triclinic ordered Ta<sub>0.5</sub>Nb<sub>0.5</sub>AsP (#2)
functional: LC-ωPBE
E<sub>mix</sub> (ref. NbAsP and TaAsP, both C2/m): -0.621 meV atom⁻¹